hexagonal Al3IrZr2 in #194
functional: r2SCAN meta-GGA
unscreened plasma energy of free electrons: 3.15 eV
least unscreened plasma energy over polarisations: 2.21 eV
lowest plasmon: 18.11 eV
sunlight absorbed by an opaque piece: 46 %
daylight through a 10 nm film: 25 %
width of hyperbolic range: 0.00 eV

orthorhombic RuZr3B7 in #63
functional: r2SCAN meta-GGA
unscreened plasma energy of free electrons: 3.47 eV
least unscreened plasma energy over polarisations: 3.25 eV
lowest plasmon: 21.15 eV
sunlight absorbed by an opaque piece: 46 %
daylight through a 10 nm film: 25 %
width of hyperbolic range: 0.00 eV

orthorhombic RhNb5 in #65
functional: r2SCAN meta-GGA
unscreened plasma energy of free electrons: 5.79 eV
least unscreened plasma energy over polarisations: 5.50 eV
lowest plasmon: 10.93 eV
plasmonic quality −ε1/ε2 at 633 nm: 0.55
sunlight absorbed by an opaque piece: 30 %
daylight through a 10 nm film: 17 %

hexagonal Ti3S4 in #176
functional: r2SCAN meta-GGA
unscreened plasma energy of free electrons: 1.84 eV
least unscreened plasma energy over polarisations: 1.65 eV
lowest plasmon: 2.79 eV
width of clear window above plasmon: 0.00 eV
sunlight absorbed by an opaque piece: 54 %
daylight through a 10 nm film: 45 %

SrAu2In2 in I4/mmm
functional: r2SCAN meta-GGA
unscreened plasma energy of free electrons: 6.05 eV
least unscreened plasma energy over polarisations: 5.40 eV
lowest plasmon: 10.05 eV
plasmonic quality −ε1/ε2 at 633 nm: 0.83
sunlight absorbed by an opaque piece: 31 %
daylight through a 10 nm film: 34 %

cubic Mg2SrBa in #225
functional: r2SCAN meta-GGA
unscreened plasma energy of free electrons: 3.38 eV
lowest plasmon: 7.76 eV
plasmonic quality −ε1/ε2 at 633 nm: 0.21
sunlight absorbed by an opaque piece: 39 %
daylight through a 10 nm film: 36 %
mean interband ε2 from 800 to 2500 nm: 22

orthorhombic SnGaCa4N2 in #38
functional: r2SCAN meta-GGA
unscreened plasma energy of free electrons: 3.32 eV
least unscreened plasma energy over polarisations: 0.34 eV
lowest plasmon: 11.67 eV
sunlight absorbed by an opaque piece: 52 %
daylight through a 10 nm film: 44 %
width of hyperbolic range: 1.79 eV

hexagonal Ag5La in #191
functional: r2SCAN meta-GGA
unscreened plasma energy of free electrons: 4.70 eV
least unscreened plasma energy over polarisations: 3.60 eV
lowest plasmon: 8.05 eV
plasmonic quality −ε1/ε2 at 633 nm: 0.64
sunlight absorbed by an opaque piece: 33 %
daylight through a 10 nm film: 40 %

A15 GaNb3
functional: r2SCAN meta-GGA
unscreened plasma energy of free electrons: 4.57 eV
lowest plasmon: 19.78 eV
plasmonic quality −ε1/ε2 at 633 nm: 0.02
sunlight absorbed by an opaque piece: 37 %
daylight through a 10 nm film: 18 %
mean interband ε2 from 800 to 2500 nm: 44

cubic Sn4CaBa in #216
functional: r2SCAN meta-GGA
unscreened plasma energy of free electrons: 2.07 eV
lowest plasmon: 11.69 eV
plasmonic quality −ε1/ε2 at 633 nm: 1.3
sunlight absorbed by an opaque piece: 24 %
daylight through a 10 nm film: 35 %
mean interband ε2 from 800 to 2500 nm: 85

tetragonal Cu2Mg2Sr in #139
functional: r2SCAN meta-GGA
unscreened plasma energy of free electrons: 5.81 eV
lowest plasmon: 9.90 eV
plasmonic quality −ε1/ε2 at 633 nm: 1.8
sunlight absorbed by an opaque piece: 22 %
daylight through a 10 nm film: 43 %
width of hyperbolic range: 0.00 eV

cubic Pd17Se15 in #221
functional: r2SCAN meta-GGA
unscreened plasma energy of free electrons: 1.49 eV
sunlight absorbed by an opaque piece: 51 %
daylight through a 10 nm film: 29 %
mean interband ε2 from 800 to 2500 nm: 27

Y4RhPd2 in R-3m
functional: r2SCAN meta-GGA
unscreened plasma energy of free electrons: 3.83 eV
least unscreened plasma energy over polarisations: 3.60 eV
lowest plasmon: 11.33 eV
plasmonic quality −ε1/ε2 at 633 nm: 0.33
sunlight absorbed by an opaque piece: 43 %
daylight through a 10 nm film: 41 %

Cu2Au2Ge in C2/m
functional: r2SCAN meta-GGA
unscreened plasma energy of free electrons: 6.78 eV
least unscreened plasma energy over polarisations: 5.67 eV
lowest plasmon: 12.31 eV
plasmonic quality −ε1/ε2 at 633 nm: 0.60
sunlight absorbed by an opaque piece: 31 %
daylight through a 10 nm film: 25 %

orthorhombic PtNb6Ti in #38
functional: r2SCAN meta-GGA
unscreened plasma energy of free electrons: 5.09 eV
least unscreened plasma energy over polarisations: 4.72 eV
lowest plasmon: 12.56 eV
plasmonic quality −ε1/ε2 at 633 nm: 0.51
sunlight absorbed by an opaque piece: 30 %
daylight through a 10 nm film: 18 %

orthorhombic SnIn2Pd3Sc3 in #38
functional: r2SCAN meta-GGA
unscreened plasma energy of free electrons: 3.08 eV
least unscreened plasma energy over polarisations: 1.84 eV
lowest plasmon: 11.73 eV
sunlight absorbed by an opaque piece: 45 %
daylight through a 10 nm film: 23 %
width of hyperbolic range: 0.21 eV